DFT results

We ran MACE-MPA-0 (machine-learned potential) on AgNiSe3 [C2/m] and found that its unit cell volume is 409.7 Å³, its number of atoms in the cell is 20 and its volume per atom is 20.49 Å³.
We ran DFT-r2SCAN on V2Mg2O7 [P21/c] and found that its unit cell volume is 264.9 Å³ and its number of atoms in the cell is 22.
We ran vdW-DF3-opt2 on Ba4N2HCl [R-3m] and found that its unit cell volume (hexagonal axes) is 612.5 Å³ and its number of atoms in the cell is 24.
When Bi4Te4SeS [P2/m] is calculated with GFN1-xTB (tight binding) (remark: doubtful: it relaxed to a cell whose proportions differ from the given one's by over 8%), the unit cell volume is 278.1 Å³ and the number of atoms in the cell is 10.
We ran WC on spinel Si3N4 and found that its unit cell volume (56 atoms) is 467.5 Å³ and its volume per atom is 8.348 Å³.
When fcc Ca [Fm-3m] is calculated with DFT-PBE, the unit cell volume is 168.7 Å³ and the number of atoms in the cell is 4.
When FeB-type PtY is calculated with DFT-PBEsol, the unit cell volume (Z = 4) is 170.9 Å³.
When CdCu2SiSe2S2 [C2] is calculated with DFT-r2SCAN, the unit cell volume (16 atoms) is 330.6 Å³.
We ran GFN1-xTB (tight binding) on AlGa2P3 [P3m1] and found that its unit cell volume is 132.7 Å³, its number of atoms in the cell is 6 and its volume per atom is 22.12 Å³.
We ran DFT-r2SCAN on ScAgSe2 [R3m] and found that its unit cell volume (hexagonal axes, 12 atoms) is 285.9 Å³.
We ran r2SCAN+rVV10 on Zr2Ca3O7 [Cmcm] and found that its unit cell volume (Z = 4) is 649.9 Å³.
When Pt8ReO32PS6 [P-4] is calculated with DFT-r2SCAN, the unit cell volume is 668.6 Å³ and the number of atoms in the cell is 48.
When Sn4Au4La2SrBa [C2/m] is calculated with DFT-r2SCAN, the unit cell volume (24 atoms) is 680.7 Å³.
When ZrHfO4 [C2/m] is calculated with DFT-r2SCAN, the unit cell volume is 338.4 Å³ and the number of atoms in the cell is 24.
We ran MACE-MPA-0 (machine-learned potential) on Ru4GeSi3 [R3] and found that its unit cell volume (hexagonal axes) is 325.3 Å³, its number of formula units Z is 3 and its volume per atom is 13.56 Å³.
We ran DFT-PBEsol on zircon-type VLaO4 and found that its unit cell volume is 358.3 Å³ and its number of atoms in the cell is 24.
We ran r2SCAN+rVV10 on Rb4O2Br3 [C2/c] and found that its unit cell volume is 1201 Å³ and its number of formula units Z is 4.
When Ta4CaO11 [P6322] is calculated with revPBE+D3, the unit cell volume (32 atoms) is 416.0 Å³.
When CaV2O6 [C2/m] is calculated with DFT-r2SCAN (remark: doubtful: two programs disagree under PBEsol), the unit cell volume is 255.1 Å³, the number of formula units Z is 2 and the volume per atom is 14.17 Å³.
When Ru4Zr5Sc [P4/mmm] is calculated with DFT-r2SCAN, the unit cell volume is 184.8 Å³, the number of atoms in the cell is 10 and the volume per atom is 18.48 Å³.
When Sn2Ge3Si7 [Cm] is calculated with DFT-r2SCAN, the unit cell volume (Z = 2) is 547.4 Å³.
We ran PBE+D3(BJ) on HfPI [P3m1] (remark: doubtful) and found that its unit cell volume is 78.16 Å³ and its number of formula units Z is 1.
When BiLaTe3 [R3m] is calculated with r2SCAN+rVV10, the unit cell volume (hexagonal axes) is 554.7 Å³ and the number of atoms in the cell is 15.
When V9Se8 [P1] is calculated with DFT-PBEsol, the unit cell volume (17 atoms) is 274.6 Å³.
When CoSr4O5 [Pmmn] is calculated with DFT-r2SCAN, the unit cell volume is 316.4 Å³ and the number of formula units Z is 2.
When NbTaO5 [Pm] is calculated with DFT-PBEsol, the unit cell volume is 96.40 Å³, the number of formula units Z is 1 and the volume per atom is 13.77 Å³.
When C17H14F3N3O2S [P-1] is calculated with r2SCAN+rVV10, the unit cell volume is 780.8 Å³ and the number of formula units Z is 2.
We ran DFT-r2SCAN on HgSrS2 [Pnnm] and found that its unit cell volume is 225.8 Å³ and its number of atoms in the cell is 8.
We ran r2SCAN+rVV10 on RuSF2 [Pc] and found that its unit cell volume (Z = 16) is 942.7 Å³.
When NbBS [R-3m] is calculated with r2SCAN+rVV10, the unit cell volume (hexagonal axes, 18 atoms) is 253.8 Å³ and the volume per atom is 14.10 Å³.
When GeSi2 [P-3m1] is calculated with MACE-MPA-0 (machine-learned potential), the unit cell volume (Z = 2) is 127.7 Å³.
We ran MACE-MPA-0 (machine-learned potential) on GeIn2S2Te2 [I-4m2] and found that its unit cell volume (Z = 2) is 372.4 Å³.